Simulation summary

crystal	symmetry	theory	average distance between Cd and its 4 nearest neighbours [Å]	average distance between Hg and its 4 nearest neighbours [Å]
Hg3CdS4	Cm	PBEsol	2.532	2.548